DFT results

NbCr3Al2C2 (P3m1)
functional: HSE06 hybrid DFT
cell volume V (8 atoms): 92.85 Å³

PdSi2Se5 (Cm)
functional: optB86b-vdW
cell volume V: 404.6 Å³
number of formula units Z: 2

rock-salt PbSe (Fm-3m)
functional: SevenNet-0 (machine-learned potential)
cell volume V (Z = 4): 241.0 Å³

Ga2PSb (R3m)
functional: DFT (PBE)
cell volume V (hexagonal axes): 303.5 Å³
number of formula units Z: 3